With PBEsol + SOC, we obtain for SrIrGe3 (space group I4mm) a phonon energy at which the cumulative resistivity at 77 K reaches 50% of its total of 12 meV.
Calculations on tetragonal Sn2CuZr (space group P4/nmm, No. 129) with PBEsol + SOC yield a phonon energy at which the cumulative resistivity at 77 K reaches 50% of its total of 11 meV.
With r2SCAN, we obtain for hexagonal RuZr6Te2 (space group P-62m, No. 189) a phonon energy at which the cumulative resistivity at 77 K reaches 50% of its total of 10 meV.
Calculations on hexagonal CuPt2Mg3La3 (space group P-62m, No. 189) with PBEsol + SOC yield a phonon energy at which the cumulative resistivity at 77 K reaches 50% of its total of 9.9 meV.
Calculations on tetragonal Pd9Zr2La (space group P4/mmm, No. 123) with r2SCAN yield a phonon energy at which the cumulative resistivity at 77 K reaches 50% of its total of 15 meV.
Calculations on hexagonal rhodium monoboride with r2SCAN yield a phonon energy at which the cumulative resistivity at 77 K reaches 50% of its total of 17 meV.
With PBEsol, we obtain for rhombohedral Pd20Te7 (space group R-3, No. 148) a phonon energy at which the cumulative resistivity at 77 K reaches 50% of its total of 6.9 meV.